Computed values

Formula & Space group & Theory & ΔV$_{ZP}$/V$_{static}$ [% of volume] & V(300 K) [Å³ per atom] & Density at room temperature [g/cm^3] & Static-lattice bulk modulus [GPa] & K(T = 0 K) [GPa] & K(T = 300 K) [GPa] \\
\hline
orthorhombic CaNb$_{3}$O$_{6}$ (calcium niobium oxide) & Immm & r²SCAN & 0.65 & 12.31 & 5.60 & 178 & 173 & 171 \\
cubic Ir$_{3}$Ge$_{7}$ (iridium germanide) & Im$\bar{3}$m & r²SCAN & 0.37 & 16.64 & 10.83 & 161 & 159 & 154 \\